DFT results

Mn2ZnIn (space group P4/mmm, no. 123) by r2SCAN meta-GGA => number of electrons in occupied 5p states per In atom 3.1, mean energy of the filled indium 5p states measured from the Fermi level -3.42 eV
Sr2Au4Ge3Si (space group P-4m2) by r2SCAN meta-GGA => mean Bader charge on strontium atoms 1.44 e, mean Bader charge on gold atoms -0.89 e, mean Bader charge on germanium atoms 0.12 e, mean Bader charge on silicon atoms 0.32 e
LaYO2Br2 (space group P4mm) by r2SCAN with spin–orbit coupling => energy separation between the VBM and the split-off band 0.42 eV, spin splitting of the valence band 0.00 meV, SOC-induced conduction-band spin splitting 0.00 meV
BiTeI (space group C2/m, no. 12) by r2SCAN+D3(BJ) => lowest optical-branch frequency at the BZ center (negative for an imaginary mode) 34.53 1/cm
Mn2Rh4GaGe (space group R-3m, no. 166) by r2SCAN meta-GGA => number of electrons in occupied 3d states per Mn atom 5.5, mean energy of the filled manganese 3d states measured from the Fermi level -2.80 eV, number of electrons in occupied 4d states per Rh atom 8.4, mean energy of the filled rhodium 4d states measured from the Fermi level -2.94 eV, number of electrons in occupied 4s states per Ga atom 1.2, mean energy of the filled gallium 4s states measured from the Fermi level -7.55 eV
La3CoAl3Si2 (space group P-62m, no. 189) by HSE06 hybrid DFT => N(E) within ~0.2 eV of EF 0.212 states/eV per atom
Fe2CuGe2 (space group Pmma) by PBEsol+DMFT at 600 K with a fixed double counting => magnetic-ion PDOS normalized to the total DOS at the poorer DMFT gap edge (0 when the gap is absent or determined by a wide band) 0.00 %
ZrSn2S3Se3 (space group P3m1, no. 156), uniaxial strain ε = -0.75% along [11-20] by HSE06+D3(BJ) => atomic volume 23 Å^3/atom
Cs2Li2MgZnS4 (space group C222) by PBEsol+D3(BJ) => aggregate compressional wave velocity VP 4.384 km/s, transverse wave speed cT in a polycrystalline solid 2.638 km/s, Debye temperature from elastic constants 310.1 K
CdZn2STe2 (space group I-4m2, no. 119), uniaxial strain ε = +1.5% along [001] by DD-PBE0 => calculated lowest direct bandgap 1.579 eV
Al5Sb3Te3 (space group Pmm2), electrons by HSE06 with spin–orbit coupling => Seebeck coefficient at 300 K and a carrier concentration of 1e+18 cm⁻³ -435 μV K⁻¹, Seebeck coefficient at 300 K and a carrier concentration of 1e+19 cm⁻³ -266 μV K⁻¹, Seebeck coefficient at 300 K and a carrier concentration of 1e+20 cm⁻³ -140 μV K⁻¹, Seebeck coefficient at 300 K and a carrier concentration of 1e+21 cm⁻³ -50 μV K⁻¹
CoIn2 (space group I4/mcm), (101) surface, 10.5 Å film by r2SCAN meta-GGA (remark: doubtful) => N(E) within ~0.2 eV of EF 0.608 states/eV per atom
Ni2(SeO3)F2 (space group Pnma) by r2SCAN+U => mean Bader charge on nickel atoms 1.45 e, mean Bader charge on selenium atoms 2.12 e, mean Bader charge on oxygen atoms -1.16 e, mean Bader charge on fluorine atoms -0.77 e
Ti4MoFe3 (space group P4/mmm, no. 123) by r2SCAN meta-GGA => Vzz at the Mo nucleus 1.98 ×10²¹ V/m², asymmetry parameter η of the Mo EFG tensor 0.00, Mo NQCC (absolute value) 1.05 MHz, highest ν_NQR(Mo) 0.316 MHz
La3Cu2In3 (space group C2/m, no. 12) by r2SCAN meta-GGA => C44 31.5 GPa, C55 15.7 GPa, C66 31.5 GPa, C15 6.7 GPa, C25 3.2 GPa, C35 -13.8 GPa
SrMnIrP2 (space group I-4m2, no. 119) by r2SCAN meta-GGA => maximum ρλ over the transport axes 63.5 ×10⁻¹⁶ Ω m²
Sr2Ag2PSb (space group P-6m2, no. 187) by r2SCAN+rVV10 => N(E) within ~0.2 eV of EF 0.015 states/eV per atom
Y5Ge2Bi2 (space group Cmce, no. 64) by r2SCAN+rVV10 => maximum ρλ over the transport axes 59.8 ×10⁻¹⁶ Ω m²
VCr5Ir6 (space group Immm, no. 71) by r2SCAN meta-GGA => g(EF) 0.90 per eV per atom
KNaCuAsS4 (space group I-4, no. 82) by r2SCAN+rVV10 => mass density 3.03 g/cm^3, signed distance to the hull of all other phases (positive above) 12 meV/atom, atomisation energy per atom 3.45 eV atom⁻¹
KCaNpBr6 (space group P-31c) by r2SCAN+rVV10 => formation energy from the elements -2.0 eV atom⁻¹
Nb2Cu (space group I4/mcm, no. 140) by SevenNet-l3i5 (machine-learned potential) => formation energy from the elements 0.1 eV atom⁻¹
Ba8Rh3O (space group R-3m, no. 166) by r2SCAN+rVV10 => G 5.6 GPa, modulus of elasticity in tension 14.9 GPa, Poisson's ratio 0.33, mass density 4.98 g/cm^3, K 13.4 GPa, universal anisotropy 4.6
Yb2GeSe4 (space group P21/m) by r2SCAN+rVV10 => K 37.5 GPa
Sr4GdBiO8 (space group P2/m, no. 10) by r2SCAN meta-GGA => Vzz at the Gd nucleus 11.6 ×10²¹ V/m², asymmetry parameter η of the Gd EFG tensor 0.15, Gd NQCC (absolute value) 355 MHz, highest ν_NQR(Gd) 178 MHz, Vzz at the Bi nucleus -50.4 ×10²¹ V/m², asymmetry parameter η of the Bi EFG tensor 0.62
tetragonal FeS by r2SCAN+rVV10 => me* (∥ ab) 1.4 mₑ, c-axis electron effective mass 1.8 mₑ
Ba2CaSeO6 (110) surface (space group Fm-3m, no. 225), 5.8 Å thick by HSE06 hybrid DFT => surface electron affinity χ 2.5 eV
NbV5W6 (space group Immm, no. 71) by r2SCAN meta-GGA => 450 nm reflectance 56 %, 550 nm reflectance 56 %, 633 nm reflectance 57 %, 650 nm reflectance 57 %
FeBr2·4H2O (space group P21/c, no. 14) by r2SCAN+U+rVV10 => average spin moment ms per Fe site including the moments it induces 4 μB
BaCe2FeS5 (space group I4/mcm, no. 140) by r2SCAN meta-GGA => magnetization 0.33 T
CeP2O6F2 (space group P-3m1, no. 164) by r2SCAN+rVV10 => number of electrons in occupied 2p states per O atom 4.8, centre of gravity of the occupied O 2p states with respect to the top of the valence band -2.43 eV, number of electrons in occupied 2p states per F atom 5.5, centre of gravity of the occupied F 2p states with respect to the top of the valence band -4.87 eV
KNaAg2Se2 (space group P-3m1, no. 164) by r2SCAN+rVV10 shifted to the HSE06 gap => calculated offset of the absorption onset above the band gap 0.01 eV, absorption threshold for vertical transitions at α = 10 μm⁻¹ 2.25 eV, direct-transition absorption coefficient α(589 nm) 8.2 per μm, theoretical maximum power conversion efficiency of a 0.5 μm thick solar cell from direct absorption 30.7 %